Crystal  Space group  Theory  Remark  Result
Cu₂Zn₃O₅  Imm2, orthorhombic  PBE  -  unit cell volume 241.8 Å³; number of atoms in the cell 20
TaVTe₄  P2/m, monoclinic  r2SCAN+rVV10  -  unit-cell volume (Z = 1) 165.8 Å³
MnZrO₃  R3c, rhombohedral  PBEsol  not the ground state  unit cell volume (hexagonal axes) 359.3 Å³; number of formula units Z 6
Li₂MnSnO₄  I4̄m2, tetragonal  r2SCAN+U  -  unit cell volume 166.9 Å³; number of atoms in the cell 16
ZrTaSi2  Pmc21  r2SCAN+rVV10  -  unit-cell volume 129.3 Å³; number of atoms in the cell 8
Ca₂Ga₃Al  Cm, monoclinic  HSE06  -  unit cell volume (12 atoms) 259.6 Å³
InNaO  P4/mmm, tetragonal  PBEsol  -  volume of the unit cell 49.82 Å³; number of atoms in the cell 3
SnGe₇  Pmm2, orthorhombic  PBE  -  unit cell volume 203.1 Å³; number of formula units Z 1
InGaAl₂N₄  P4̄m2, tetragonal  PBE  -  volume of the conventional unit cell 97.04 Å³; number of formula units Z 1
hexagonal La₂O₃  P3̄m1, trigonal  PET-OMat-S (machine-learned potential)  -  cell volume V (5 atoms) 82.95 Å³
TaNbB2  I41md  PBE  -  unit cell volume (16 atoms) 182.6 Å³; volume per atom 11.41 Å³
Ni7LiCu4  Pmm2  r2SCAN  -  unit-cell volume (Z = 1) 130.0 Å³
PtNi2Te3Se3  R3  r2SCAN+rVV10  -  unit cell volume (hexagonal axes) 567.3 Å³; number of atoms in the cell 27
BaCo₃O₆  C2/m, monoclinic  r2SCAN+U  -  cell volume (Z = 2) 254.4 Å³
TaTe₂  Fmm2, orthorhombic  rVV10  -  volume of the conventional unit cell 341.8 Å³; number of atoms in the cell 12; volume per atom 28.48 Å³
HfZrSi₂O₈  I4̄m2, tetragonal  PBE  -  unit cell volume 266.0 Å³; number of formula units Z 2
CaZnBi  I4/mmm, tetragonal  PBEsol  -  cell volume V (12 atoms) 302.0 Å³
SnTe₂  P6₃mc, hexagonal  r2SCAN+D3(BJ)  -  unit cell volume (6 atoms) 190.3 Å³
In₃Te₄  R3̄m, rhombohedral  optB86b-vdW  -  unit cell volume (hexagonal axes, Z = 3) 649.3 Å³
Mn₃Cu₃Sn₂  Amm2, orthorhombic  PBE  -  unit-cell volume 236.2 Å³; number of formula units Z 2
NiS  F4̄3m, cubic  r2SCAN+rVV10  -  unit cell volume 123.8 Å³; number of formula units Z 4
Li₄Ca₃O₅  R3̄m, rhombohedral  r2SCAN  -  cell volume V (hexagonal axes, 36 atoms) 394.9 Å³
Pb₅Bi₁₇O₂₃(PO₄)₅  Cm, monoclinic  r2SCAN  -  volume of the conventional unit cell (140 atoms) 2194 Å³
Ba₄SbTe₂Cl  I4/mmm, tetragonal  HSE06  -  unit-cell volume (Z = 2) 678.8 Å³